Computed values

| Crystal | Space group | Functional | Result |
|---|---|---|---|
| RbBS2 | R-3c | r2SCAN+rVV10 | unit cell volume (hexagonal axes, 72 atoms) 1907 Å³ |
| chalcopyrite CuBSe2 | I-42d | rVV10 | unit cell volume (Z = 4) 283.2 Å³ |
| hexagonal lead monoselenide | P6₃mc | rVV10 | unit cell volume (8 atoms) 263.2 Å³; volume per atom 32.90 Å³ |
| monoclinic Cl₂·H₂O | P2₁ | r2SCAN+D4 | unit cell volume 167.0 Å³; number of atoms in the cell 10; volume per atom 16.70 Å³ |